Calculated properties

Within DFT (r2SCAN), CaPb2RuO6 [R-3] is found to have a unit cell volume (hexagonal axes) of 413.4 Å³ and a number of formula units Z of 3.
ZrSi3S8 [P-3m1] was studied in rVV10, where its unit cell volume (Z = 1) equals 238.5 Å³ and its volume per atom equals 19.88 Å³.
In2TeSe [P4mm] was studied in OFR2, where its unit cell volume equals 109.2 Å³, its number of formula units Z equals 1 and its volume per atom equals 27.30 Å³.
Al3Mg5 [Amm2] was studied in DFT-PBE, where its unit cell volume equals 322.1 Å³ and its number of atoms in the cell equals 16.
Within DFT (r2SCAN), AlHf3C [Cmcm] is found to have a unit cell volume (20 atoms) of 345.8 Å³.
Within WC, GeF3 [Fm-3m] is found to have a unit cell volume of 516.5 Å³ and a number of atoms in the cell of 32.
Within SevenNet-l3i5 (machine-learned potential), RhSi2 [I4/mcm] is found to have a unit cell volume (Z = 4) of 170.1 Å³ and a volume per atom of 14.18 Å³.
Sn2Pt4ScTm [P4/mmm] was studied in DFT-PBE, where its unit cell volume (8 atoms) equals 150.2 Å³.
Within HISS, NbBC [P-6m2] is found to have a unit cell volume (12 atoms) of 108.1 Å³.
body-centered cubic Nb was studied in DFT-PBE, where its unit cell volume equals 36.22 Å³, its number of atoms in the cell equals 2 and its volume per atom equals 18.11 Å³.
NbTa2TiC4 [P4/mmm] was studied in PET-OMat-S (machine-learned potential), where its unit cell volume equals 88.39 Å³ and its number of atoms in the cell equals 8.
RhCs3F6 [R-3] was studied in hybrid DFT (HSE06), where its unit cell volume (hexagonal axes) equals 652.2 Å³ and its number of atoms in the cell equals 30.
Within r2SCAN+U, MoTaMn2O6 [P21/c] is found to have a unit cell volume (Z = 2) of 227.0 Å³.
Within r2SCAN+D3(BJ)+SOC, GaMoSb [I4mm] is found to have a unit cell volume of 101.4 Å³ and a number of formula units Z of 2.
In5Tl2Ho [P4/mmm] was studied in DFT (r2SCAN), where its unit cell volume (16 atoms) equals 422.9 Å³.
Sn2LaNaO6 [R3] was studied in SevenNet-l3i5 (machine-learned potential), where its unit cell volume (hexagonal axes, Z = 3) equals 399.5 Å³.
Within DFT-PBEsol, ZnCl2 [P3121] is found to have a unit cell volume (9 atoms) of 230.2 Å³.
Within DFT (r2SCAN), Tl2Li5 [R-3m] is found to have a unit cell volume (hexagonal axes, Z = 3) of 389.1 Å³.
GeS2 [P42/nmc] was studied in PBE+D3(BJ), where its unit cell volume equals 131.3 Å³ and its number of formula units Z equals 2.
V3TiCN3 [Pm-3m] was studied in DFT (r2SCAN), where its unit cell volume equals 71.17 Å³ and its number of formula units Z equals 1.
AlGe4 [Pmma] was studied in DFT (r2SCAN), where its unit cell volume (80 atoms) equals 1722 Å³.
Within DFT (r2SCAN), Pd5Te7 [C2/m] is found to have a unit cell volume (24 atoms) of 585.1 Å³.
WMnSr2O6 [P21/c] was studied in DFT-PBEsol, where its unit cell volume (Z = 2) equals 251.2 Å³.
CuCs5SbAs [R3m] was studied in hybrid DFT (HSE06), where its unit cell volume (hexagonal axes, 24 atoms) equals 1021 Å³.